NbNi2 (Fd-3m), +1.6% biaxial strain in the (001) plane by LAK → calculated VBM–CBM gap 0.00 eV
Ba3CaRu2O9 (P-3m1) by r2SCAN+SOC → magneto-crystalline anisotropy energy density K_MCA 0.25 MJ/m³, magnetocrystalline energy 0.17 meV per magnetic atom